First-principles data

| crystal | space group | method | −Re(ε)/Im(ε) at a wavelength of 633 nm | solar absorptance of an opaque sample [%] | visible transmittance T_vis at a film thickness of 10 nm [%] | energy width ΔE of the hyperbolic window [eV] | interband ε2 averaged over 800–2500 nm |
|---|---|---|---|---|---|---|---|
| Ge3As2Te6 | R3m, no. 160 | r²SCAN+rVV10 | 0.33 | 30 | 9 | 0.00 | 53 |